Ca3V2O7 (Cm)
functional: r2SCAN+U
maximum spin moment within an atomic sphere: 0.77 μ_B
altermagnetic stabilisation energy, min E_other − min EAM: -4.7 meV per magnetic atom

InPaGe2O8 (I-4m2, No. 119)
functional: r2SCAN shifted to the HSE06 gap
refractive index at 589 nm (E ⊥ c): 1.99
RI at 589 nm (along c): 2.06